Computed values

Formula & Space group & Method & d ln M/d ln V & Bulk modulus under hydrostatic loading [GPa] \\
\hline
Th7Fe3 & P63mc & r2SCAN & 9.39 & 59.4 \\
Ti$_8$Nb$_2$CrSb$_5$ & I422 & r2SCAN & 3.50 & 123 \\